First-principles data

crystal & space group & theory & enthalpy of formation [eV atom⁻¹] \\
\hline
AlGaPt$_4$ & Cmcm & r²SCAN & -0.7 \\
CBr$_2$OS & P2$_1$/c & vdW-DF2 & -0.5 \\
Zr3Ti3Sn2 & P-6m2 & PBEsol & -0.3 \\
YErK$_2$Te$_4$ & P2/m & r2SCAN+rVV10 & -1.7 \\